Q: What does r2SCAN+rVV10 shifted to the HSE06 gap give for RbTaCl6 (space group R-3m, no. 166)?
A: The n(0) is 1.91, the ion-clamped dielectric constant is 3.66, the 589 nm refractive index is 1.99, the long-wavelength birefringence is 0.002, the optical anisotropy Δn (589 nm) is 0.002 and the Abbe number is 16.

Task: estimate the r2SCAN+rVV10 shifted to the HSE06 gap result for Mg3Sb2 (space group R-3c, no. 167).
Answer: n(0) 3.23, ion-clamped dielectric constant 10.4, 589 nm refractive index 4.08, long-wavelength birefringence 0.011, optical anisotropy Δn (589 nm) 0.217 and direct absorption onset at α = 1 μm⁻¹ 1.98 eV

Q: What does r2SCAN+rVV10 shifted to the HSE06 gap give for InGaSe3 (space group Cc)?
A: The n(0) is 2.66, the ion-clamped dielectric constant is 7.07, the 589 nm refractive index is 2.99, the long-wavelength birefringence is 0.083, the optical anisotropy Δn (589 nm) is 0.128 and the direct absorption onset at α = 1 μm⁻¹ is 1.94 eV.

Q: What does r2SCAN shifted to the HSE06 gap give for Ag2CrO4 (space group Fddd, no. 70)?
A: The n(0) is 2.54, the ion-clamped dielectric constant is 6.46, the 589 nm refractive index is 2.92, the long-wavelength birefringence is 0.065, the optical anisotropy Δn (589 nm) is 0.442 and the direct absorption onset at α = 1 μm⁻¹ is 1.67 eV.

Task: estimate the r2SCAN+rVV10 shifted to the HSE06 gap result for KGaBr6 (space group P1, no. 1).
Answer: n(0) 1.91, ion-clamped dielectric constant 3.65, 589 nm refractive index 2.01, long-wavelength birefringence 0.504, optical anisotropy Δn (589 nm) 0.660 and direct absorption onset at α = 1 μm⁻¹ 3.39 eV

Task: estimate the r2SCAN+U shifted to the HSE06 gap result for Li3Cr2(CO3)2(PO4)2 (space group P1).
Answer: n(0) 2.39, ion-clamped dielectric constant 5.72, 589 nm refractive index 1.66, long-wavelength birefringence 0.929, optical anisotropy Δn (589 nm) 0.315 and direct absorption onset at α = 1 μm⁻¹ 0.95 eV

Task: estimate the r2SCAN shifted to the HSE06 gap result for Li5RhO4 (space group P2/m, no. 10).
Answer: n(0) 2.00, ion-clamped dielectric constant 4.02, 589 nm refractive index 2.07, long-wavelength birefringence 0.101, optical anisotropy Δn (589 nm) 0.115 and Abbe number 21

Task: estimate the r2SCAN+rVV10 shifted to the HSE06 gap result for C9H16N2O3 (space group P-1, no. 2).
Answer: n(0) 1.62, ion-clamped dielectric constant 2.62, 589 nm refractive index 1.64, long-wavelength birefringence 0.140, optical anisotropy Δn (589 nm) 0.151 and Abbe number 49